DFT results

Crystal & Symmetry & System & Method & Remark & Result \\
\hline
(011̄2)-oriented FeIn(BO₃)₂ surface & R3̄, rhombohedral & outermost layer a half-occupied layer of B₂O₂, subsurface 2 O & r2SCAN+U & - & local moment on the iron atoms nearest the surface 3.90 μB \\
Ba12MgAg6 & Im-3 & - & DFT (r2SCAN) & - & local magnetic moment on Mg 0.37 μB \\
CaRu₂Al₂B & P4/mmm, tetragonal & - & DFT (r2SCAN) & metallic, and in good metals electrons carry most of the heat & B/G ratio 1.53; longitudinal speed of sound 6.79 km/s; shear-wave speed cs 4.01 km/s; average elastic wave velocity vm 4.44 km/s; Debye temperature 523 K; κ_min 1.3 W/m-K \\
Pr₂Fe₂O₃Se₂ & I4/mmm, tetragonal & -1.5% biaxial strain parallel to (001) & DFT (PBEsol) & - & perpendicular strain ε⊥ along the (001) normal 1.317 % \\